DFT results

trigonal SnO2 (P3121, no. 152) by DFT (PBE) → volume of the conventional unit cell (Z = 3) 164.6 Å³
cubic CdSO4 (F-43m, no. 216) by r2SCAN meta-GGA → volume of the conventional unit cell 573.1 Å³, number of formula units Z 4
trigonal Cr2WMoN4 (P3m1, no. 156) by MACE-MPA-0 (machine-learned potential) → volume of the conventional unit cell 148.8 Å³, number of formula units Z 2
NaCl-type KF by DFT (PBEsol) → volume of the conventional unit cell 148.8 Å³, number of atoms in the cell 8, volume per atom 18.60 Å³